With r²SCAN, we obtain for Sm2OSeF2 [P63/m] a C11 of 150 GPa, a C12 of 58.0 GPa, a C13 of 59.9 GPa, a C33 of 199 GPa and a C44 of 52.3 GPa.
Calculations on CuTaNbTe4 [Pm] with r²SCAN yield a CIELAB lightness L* of 66, a CIELAB red-green coordinate a* of 0.00, a color parameter b* of -4 and a CIE 1976 a,b chroma of 4.
Calculations on cubic PtAl (100) on top of monoclinic ZnWO4 (010) with r²SCAN+rVV10 (remark: this method failed a lab check: work of separation) yield a work of separation per unit area of 1.39 J m⁻².
Calculations on Rb2TlZn2F7 [I4/mmm] with r²SCAN yield a valence-band hole effective mass within the ab plane of 1.3 m₀.
With r²SCAN with HSE06 band edges, we obtain for a Ba interstitial in BaGaSnH [P3m1] (at the chemical potentials of the host's decomposition phases) (remark: further charges may be stable) a formation energy at the VBM for charge state +2 of 4.27 eV and a formation energy at the VBM for charge state +1 of 5.07 eV.
With r²SCAN, we obtain for Ba8IrAu2 [C2/m] a Ba 5d partial density of states at the Fermi level per eV per Ba atom of 0.63, an Ir 5d partial density of states at the Fermi level per eV per Ir atom of 0.12 and an Au 5d partial density of states at the Fermi level per eV per Au atom of 0.020.
With r²SCAN, we obtain for YPdAuSi2 [I-4m2] a mean Y Bader volume of 15.4 Å3, a mean Pd Bader volume of 18.8 Å3, a mean Au Bader volume of 21.9 Å3 and a mean Si Bader volume of 15.9 Å3.
With r²SCAN, we obtain for Zr2FeAu [Pmc21] a mass density of 9.817 g/cc, an average nearest-neighbor distance ⟨dNN⟩ of 2.598 Å, a lattice parameter a of 4.289 Å, a b-axis length of 5.619 Å, a cell parameter along the c axis of 6.109 Å and a ⟨d⟩ from the Fe site to its 11 NNs of 2.867 Å.
Calculations on Mn3Pt5 [P2/m] (+0.5% (001) biaxial strain) with HSE06 yield an electronic DOS in a window of about ±0.4 eV centered on the Fermi energy of 0.361 states/eV per atom and a maximum site-projected spin moment of 4.313 Bohr magnetons.
With r²SCAN+U, we obtain for Ra2Cr2Ti4O13 [C2/m] a computed band-gap energy of 2.5 eV.
Calculations on Y5SnBi4 [I4/m] with r²SCAN+rVV10 yield an average interband contribution to Im(ε) in the 800–2500 nm range of 18.
With r²SCAN, we obtain for CaMgAg4Al2 [R-3m] an Ag 4d PDOS per atom integrated over occupied states of 9.8, a mean energy of the filled silver 4d states measured from the Fermi level of -5.54 eV, an Al 3p PDOS per atom integrated over occupied states of 3.0 and a mean energy of the filled aluminum 3p states measured from the Fermi level of -2.76 eV.